First-principles data

Q: What does r2SCAN with the gap of HSE06, with independent particles give for tetragonal RbLiZn2O3 in No. 136?
A: The extinction coefficient k of the film at 532 nm is 0.00 and the optical constant n of the film at a wavelength of 532 nm is 1.87.

Q: What does hybrid DFT (HSE06) give for delta-potassium hexafluoroaluminate (starting from the Immm structure)?
A: The theoretical electronic band gap is 8.55 eV.

Task: estimate the hybrid DFT (HSE06) result for monoclinic K3PrAc2Se6 in No. 12 (remark: 4f levels left out).
Answer: theoretical min. direct gap 3.17 eV, theoretical fundamental gap including spin–orbit effects 2.88 eV and theoretical min. direct gap (incl. SOC) 3.04 eV

Task: estimate the DFT (r2SCAN) result for monoclinic AgCuGeSe3 in No. 9.
Answer: number of electrons in occupied 4p states per Ge atom 2.2, number of electrons in occupied 4p states per Se atom 4.6 and VBM-referenced center of mass of the occupied Se 4p partial DOS -3.64 eV

Task: estimate the revPBE+D3 result for CsCl-type CsBr in Pm-3m.
Answer: elastic stiffness coefficient c33 26.2 GPa, elastic stiffness coefficient c44 6.0 GPa and elastic stiffness coefficient c66 6.0 GPa
In experiments on it, the C44 is 7.5 GPa (CsCl type, single crystal, 298 K).

Q: What does r2SCAN+rVV10 give for monoclinic C4H7N3O3 in No. 14?
A: The formation energy from the elements is -0.24 eV/atom.

Task: estimate the DFT (r2SCAN) result for cubic Ni7Sn in No. 225.
Answer: Re εr at 633 nm wavelength -8.1 and ε″(633 nm) 19

Task: estimate the DFT (r2SCAN) result for tetragonal Ce2SbON in No. 119.
Answer: elastic stiffness constant C11 168 GPa, elastic stiffness constant C12 63.0 GPa, elastic stiffness constant C13 47.3 GPa, elastic stiffness constant C33 108 GPa, elastic stiffness constant C44 20.1 GPa and elastic stiffness constant C66 73.7 GPa